Calculations on FeCoAl4O8 (F-43m) with DFT-PBEsol (remark: not the ground state) yield an energy of formation of -2.41 eV/atom.

With DFT-r2SCAN, we obtain for CuPO4 (Pnma) an energy above hull of 96 meV/atom, a cohesive energy of 4.67 eV/atom and a density of 3.39 g/cm³.

Calculations on AlSc$_{2}$YS$_{6}$ (R3, #146) with DFT-r2SCAN (remark: without LO-TO splitting) yield a top optical phonon of 353 cm-1.

Calculations on KNa2NiO2 (I4/mmm) with DFT-r2SCAN yield a volume of 16.2 Å³/atom.

With r2SCAN + SOC, we obtain for PdNi$_{3}$TiZr$_{2}$As$_{4}$ (Pm, #6) (remark: The undoped crystal's own electrons and holes change the coefficient by 10 μV/K or more up to 10²⁰ per cm³ at 300 K, up to 10²¹ at 600 K and up to 10²¹ at 900 K, and the second set's often at heavier doping and lower temperature too. Those values, of which some even have their sign reversed, hang on the overlap, and on giving electrons and holes the same relaxation time. r2SCAN can close a real gap. HSE06 gives these bands no gap) a undoped Seebeck coefficient with scattering by density of states (300 K) of 13 μV/K, a undoped Seebeck coefficient with scattering by density of states (600 K) of 24 μV/K and a undoped Seebeck coefficient with scattering by density of states (900 K) of 26 μV/K.

With r2SCAN+U, we obtain for TiNiCa$_{3}$O$_{6}$ (R-3c, #167) (absolute temperature 300 K) a cubic forces at classical thermal displacements percent of harmonic of 15, a four phonon percent of heat carrying phonons scattering of 8 and a tunnelling percent of conductivity of 33.

With r2SCAN+rVV10, we obtain for K2MnGeTe4 (I-42m) a mean Bader charge (K) of 0.79 e, a mean Bader charge (Mn) of 0.96 e, a mean Bader charge (Ge) of 0.45 e and a mean Bader charge (Te) of -0.75 e.

With r2SCAN+rVV10, we obtain for U$_{2}$LaK$_{3}$S$_{6}$ (C2/m, #12) an energy of formation of -1.92 eV/atom.

Calculations on SrMnAgP (P4/nmm) with DFT-r2SCAN yield a field gradient Vzz (Sr) of -4.62 ×10²¹ V/m², a field gradient's asymmetry (Sr) of 0.00, a quadrupole coupling size (Sr) of 34.1 MHz, a highest NQR line (Sr) of 5.68 MHz, a field gradient Vzz (Mn) of 1.80 ×10²¹ V/m² and a field gradient's asymmetry (Mn) of 0.00.

Calculations on LaSiTe$_{3}$ (R-3, #148) with DFT-HSE06 yield a calculated band gap of 1.67 eV.

Experimentally, LaFeO3 (orthorhombic perovskite, Pnma) has a saturation moment per atom of 0.0088 μB (single crystal, in a saturating field, weak ferromagnetic moment of canted antiferromagnet, bulk). Calculations on rhombohedral LaFeO3 (R-3c) with DFT-r2SCAN yield a net moment of 0.99 μB/atom.

Calculations on LuPa3N4 (P4/nmm) with DFT-r2SCAN yield a density of 13.04 g/cm³, an energy above competing phases of 16 meV/atom, a cohesive energy of 7.17 eV/atom and a states at Fermi level of 0.48 per eV per atom.